First-principles data

At the HSE06+SOC level, Ag2HgSiSeS3 (space group Cm) shows an undoped Seebeck coefficient α at 900 K (scattering rate ∝ DOS) of -736 μV K⁻¹.
According to r2SCAN+SOC, triclinic BaP$_{8}$ (space group P$\bar{1}$) (remark: The undoped crystal's own electrons and holes change the coefficient by 10 μV/K or more up to 10¹⁸ per cm³ at 900 K, and the second set's often at heavier doping and lower temperature too. Those values hang on the gap, and on giving electrons and holes the same relaxation time. r2SCAN usually makes a gap too narrow. HSE06 gives these bands a gap of 1.44 eV) has an undoped Seebeck coefficient α at 600 K (scattering rate ∝ DOS) of -232 μV K⁻¹ and an undoped Seebeck coefficient α at 900 K (scattering rate ∝ DOS) of -115 μV K⁻¹.
According to r2SCAN+SOC, orthorhombic Cu$_{2}$SnSeS$_{2}$ (space group Cmc2$_{1}$) (remark: The undoped crystal's own electrons and holes change the coefficient by 10 μV/K or more up to 10¹⁹ per cm³ at 300 K, up to 10²⁰ at 600 K and up to 10²⁰ at 900 K, and the second set's often at heavier doping and lower temperature too. Those values, of which some even have their sign reversed, hang on the gap, and on giving electrons and holes the same relaxation time. r2SCAN usually makes a gap too narrow. HSE06 gives these bands a gap of 0.60 eV) has an undoped Seebeck coefficient α at 300 K (scattering rate ∝ DOS) of -53 μV K⁻¹, an undoped Seebeck coefficient α at 600 K (scattering rate ∝ DOS) of -32 μV K⁻¹ and an undoped Seebeck coefficient α at 900 K (scattering rate ∝ DOS) of -25 μV K⁻¹.
According to HSE06+SOC, monoclinic Ba$_{2}$GaSbO (space group P2$_{1}$/m) has an undoped Seebeck coefficient α at 300 K (scattering rate ∝ DOS) of -809 μV K⁻¹, an undoped Seebeck coefficient α at 600 K (scattering rate ∝ DOS) of -420 μV K⁻¹ and an undoped Seebeck coefficient α at 900 K (scattering rate ∝ DOS) of -286 μV K⁻¹.
According to HSE06+SOC, monoclinic Ba$_{2}$Bi$_{2}$O$_{2}$Se$_{3}$ (space group C2/m) has an undoped Seebeck coefficient α at 900 K (scattering rate ∝ DOS) of 146 μV K⁻¹.
At the HSE06+SOC level, monoclinic ordered Hg$_{0.5}$Cd$_{0.5}$Se (space group Cm) shows an undoped Seebeck coefficient α at 300 K (scattering rate ∝ DOS) of -877 μV K⁻¹, an undoped Seebeck coefficient α at 600 K (scattering rate ∝ DOS) of -420 μV K⁻¹ and an undoped Seebeck coefficient α at 900 K (scattering rate ∝ DOS) of -269 μV K⁻¹.
At the r2SCAN+SOC level, LaAuTeS (space group R-3m) (remark: The undoped crystal's own electrons and holes change the coefficient by 10 μV/K or more up to 10¹⁹ per cm³ at 300 K, up to 10²⁰ at 600 K and up to 10²⁰ at 900 K, and the second set's often at heavier doping and lower temperature too. Those values, of which some even have their sign reversed, hang on the gap, and on giving electrons and holes the same relaxation time. r2SCAN can close a real gap) shows an undoped Seebeck coefficient α at 300 K (scattering rate ∝ DOS) of -101 μV K⁻¹, an undoped Seebeck coefficient α at 600 K (scattering rate ∝ DOS) of -102 μV K⁻¹ and an undoped Seebeck coefficient α at 900 K (scattering rate ∝ DOS) of -87 μV K⁻¹.
According to r2SCAN+SOC, orthorhombic Cd$_{2}$ZnTe$_{2}$Se (space group Cmc2$_{1}$) has an undoped Seebeck coefficient α at 600 K (scattering rate ∝ DOS) of -983 μV K⁻¹ and an undoped Seebeck coefficient α at 900 K (scattering rate ∝ DOS) of -657 μV K⁻¹.